Be3CdZn3S7 (R3m, No. 160) | PET-OMAD-S (machine-learned potential) | Voigt–Reuss–Hill shear modulus: 34.18 GPa | aggregate Young's modulus Y (VRH): 89.57 GPa | elastic tensor component C11: 128.0 GPa | elastic tensor component C12: 51.15 GPa | elastic tensor component C13: 46.70 GPa | elastic tensor component C33: 166.6 GPa
U3Fe2NiAl3 (P-62m) | MACE-MPA-0 (machine-learned potential) | Voigt–Reuss–Hill shear modulus: 44.45 GPa | aggregate Young's modulus Y (VRH): 118.1 GPa | elastic tensor component C11: 149.8 GPa | elastic tensor component C12: 80.76 GPa | elastic tensor component C13: 97.52 GPa | elastic tensor component C33: 203.8 GPa